First-principles data

Formula	Space group	Functional	Remark	Average volume per atom [Å^3/atom]
SrIn₂	P6₃/mmc	r2SCAN	-	29.8
RhCd₄	Im3̄m	r2SCAN	-	23.8
Ag₃PdZn₂Si₄	C2	HSE12	-	17.5
ordered Rb₀.₅Na₀.₅ZnBi	P3̄m1	PBEsol+D3	doubtful: it relaxed to a cell whose proportions differ from the given one's by over 8%	28.0